{"compound": "orthorhombic VRuO5", "space_group": "Pnma", "method": "r²SCAN+rVV10", "largest atomic moment [μB]": 1.13, "magnetisation [T]": 0.00, "lead of parallel spins over the best other order [meV per magnetic atom]": -198.7}
{"compound": "orthorhombic Ti4FeMgO10", "space_group": "Amm2", "method": "r²SCAN+U", "largest atomic moment [μB]": 3.40, "magnetisation [T]": 0.00, "lead of parallel spins over the best other order [meV per magnetic atom]": -12}
{"compound": "monoclinic V3Ca2O9", "space_group": "Cc", "method": "r²SCAN+U", "largest atomic moment [μB]": 0.70, "magnetisation [T]": 0.00, "lead of parallel spins over the best other order [meV per magnetic atom]": -4}
{"compound": "monoclinic VCrTe4", "space_group": "P2/m", "method": "r²SCAN+rVV10", "largest atomic moment [μB]": 3.43, "magnetisation [T]": 0.00, "size of the spin polarisation at Fermi level [%]": 0.00, "lead of parallel spins over the best other order [meV per magnetic atom]": -36}